Computed values

Task: estimate the r2SCAN meta-GGA result for NbV3W in C2/m, monoclinic.
Answer: net magnetisation 0.2 μB per formula unit

Q: What does r2SCAN+rVV10 give for Cd3Te2S in Fdd2, orthorhombic?
A: The total spin moment is 0.00 μB/formula unit.

Task: estimate the SOGGA11 result for Cu2Co2PtNi in P4/mmm, tetragonal (remark: another spin order may be lower).
Answer: total magnetic moment per formula unit 4.04 μB

Q: What does DFT (PBE) give for TiBF in Cmcm, orthorhombic?
A: The net moment is 0.00 μB/formula unit.

Q: What does r2SCAN meta-GGA give for Na3AuSe2 in R-3c, rhombohedral?
A: The net magnetisation is 0.00 μB per formula unit.

Q: What does DFT (PBEsol) give for CeGa2 in P6/mmm?
A: The magnetic moment is 0.47 μB/formula unit.

Q: What does DFT (PBEsol) give for scheelite-type yttrium chromate(V) (remark: other calculations of this phase find no net moment)?
A: The magnetic moment is 1.00 μB/formula unit.

Task: estimate the r2SCAN meta-GGA result for La6MgGa in I4/mmm.
Answer: magnetic moment per formula unit 0.00 μB

Q: What does r2SCAN+SOC give for IrCu in Pm-3m, cubic (remark: another spin order may be lower)?
A: The magnetic moment per formula unit is 0.89 μB.

Q: What does HSE06 hybrid DFT give for HfSnO3 in R3m, rhombohedral?
A: The total magnetic moment is 0.00 μB per formula unit.

Task: estimate the r2SCAN meta-GGA result for bismuth uranate in Immm, orthorhombic.
Answer: magnetic moment 0.00 μB/formula unit

Task: estimate the r2SCAN+D4 result for LaOs2 in P63/mmc, hexagonal.
Answer: magnetic moment 0.00 μB/formula unit

Task: estimate the r2SCAN+rVV10 result for CeBiCl6 in C2/m.
Answer: total magnetic moment per formula unit 1.00 μB

Q: What does r2SCAN meta-GGA give for CsBa3SiCl3 in Pm-3m?
A: The total spin moment is 0.00 μB per formula unit.

Q: What does DFT (PBE) give for chalcopyrite CuBSe2 in I-42d, tetragonal?
A: The magnetic moment per formula unit is 0.00 μB.

Task: estimate the r2SCAN meta-GGA result for CrFe2Ni9 in P4/mmm, tetragonal.
Answer: total magnetic moment 14.97 μB/formula unit

Q: What does PBEsol+SOC give for Ta2IrCo3 in R-3m, rhombohedral (remark: another spin order may be lower)?
A: The magnetic moment per formula unit is 1.96 μB.

Task: estimate the r2SCAN meta-GGA result for NiGeSb in P21/c.
Answer: net moment per formula unit 0.00 μB

Task: estimate the r2SCAN meta-GGA result for VWSn2 in P-3m1 (remark: the magnetic order is undecided).
Answer: total magnetic moment 0.05 μB/formula unit

Q: What does LDA+SOC give for UFe4C4 in I4/m, tetragonal?
A: The magnetic moment per formula unit is 0.17 μB.

Q: What does DFT (PBE) give for orthorhombic LuFeO3 in Pnma (remark: in its own antiferromagnetic order)?
A: The total magnetic moment is 0.00 μB per formula unit.

Q: What does r2SCAN+D4 give for Zr2PI2 in P-3m1?
A: The net magnetic moment is 0.00 μB/formula unit.

Task: estimate the HSE06 hybrid DFT result for lutetium orthoaluminate in C2/c, monoclinic.
Answer: net magnetic moment 0.00 μB per formula unit

Task: estimate the r2SCAN meta-GGA result for FeBe3Al2 in R-3m, rhombohedral.
Answer: total magnetic moment 0.44 μB/formula unit